compound	symmetry	functional	result
TlGdMo2O8	No. 164	r2SCAN meta-GGA	unit cell volume (Z = 1) 237.6 Å³
Zn5O4	P3m1	r2SCAN meta-GGA	unit cell volume 115.8 Å³; number of formula units Z 1; volume per atom 12.87 Å³
SnMgTe2	P3m1	DFT-LDA	unit cell volume 258.7 Å³; number of formula units Z 2; volume per atom 32.33 Å³
La2Ag2Sn3	No. 63	r2SCAN meta-GGA	unit cell volume (28 atoms) 739.2 Å³
ordered AlAs0.25P0.75	No. 186	r2SCAN meta-GGA	unit cell volume 337.9 Å³; number of atoms in the cell 16
Ti3Nb3W2Al4	No. 139	r2SCAN meta-GGA	unit cell volume 393.7 Å³; number of formula units Z 2; volume per atom 16.41 Å³
Rb2Pb(SeO3)2	No. 166	r2SCAN meta-GGA	unit cell volume (hexagonal axes, Z = 3) 627.7 Å³
wurtzite InSb	P63mc	DFT-LDA	unit cell volume 134.7 Å³; number of atoms in the cell 4
MnPd2Au3Ni6	No. 25	DFT (PBEsol)	unit cell volume 157.2 Å³; number of formula units Z 1; volume per atom 13.10 Å³
La3Y3Ta2O14	Pm	r2SCAN meta-GGA	unit cell volume (22 atoms) 308.7 Å³; volume per atom 14.03 Å³
Gd2Ru3Sn9	No. 63	PBE+U	unit cell volume 1257 Å³; number of atoms in the cell 56
NbSnS4	C2/m	rev-vdW-DF2	unit cell volume (Z = 2) 259.4 Å³